GW (G0W0@r2SCAN) predicts that tetragonal BaSrTi$_{2}$O$_{6}$ (space group P4/mmm) has a calculated band gap of 3.46 eV. As measured, Ba0.5Sr0.5TiO3 (alloy, Pm-3m) has an optical gap of 3.05 eV (film, spin-coated at 5500 rpm on Si, annealed at 850 C, Tauc plot from reflectance). DFT (r2SCAN) predicts that tetragonal Sm$_{2}$ReO$_{5}$ (space group P4/n) (at 300 K) has an ω at 50% κ$_{ph}$ accumulation of 48 cm^-1 and an ω at 90% κ$_{ph}$ accumulation of 155 cm^-1.